SrNi5Si3 (space group Cmcm), double counting: fixed, bands: pbesol, kelvin: 600 / PBEsol+DMFT at 600 K with a fixed double counting / magnetic ions' share of the states at the poorer edge of the gap by DMFT, taken as 0 if there is no gap or a wide band sets it 0.00 % / electronic heat capacity coefficient by DMFT 11.7 mJ/(mol K²)
WMn2Al2Si4 (space group I4/mmm), double counting: fixed, bands: pbesol, kelvin: 600 / PBEsol+DMFT at 600 K with a fixed double counting / magnetic ions' share of the states at the poorer edge of the gap by DMFT, taken as 0 if there is no gap or a wide band sets it 0.00 % / electronic heat capacity coefficient by DMFT 9.9 mJ/(mol K²)